r2SCAN with HSE06 band edges run on cubic pyrochlore Y₂Ge₂O₇, antisite Y on the Ge sublattice (remark: further charges may be stable) finished: unpaired electron count at charge 0 = 1, unpaired electron count at charge -1 = 0.00
r2SCAN with HSE06 band edges run on BiVO4 in Pbcn, O vacancy, site 8d at 0.15 0.31 0.04 (remark: further charges may be stable) finished: unpaired electron count at charge +2 = 0.00, unpaired electron count at charge +1 = 1, unpaired electron count at charge 0 = 0.00
r2SCAN+rVV10 with HSE06 band edges run on monoclinic PdSeO₃ in C2/m, monoclinic, interstitial H (remark: further charges may be stable) finished: unpaired electron count at charge +1 = 0.00, unpaired electron count at charge 0 = 1
r2SCAN with HSE06 band edges run on tetragonal Cu₂BeSiSe₄ in I4̄2m, tetragonal, antisite Cu on the Be sublattice finished: unpaired electron count at charge 0 = 1, unpaired electron count at charge -1 = 0.00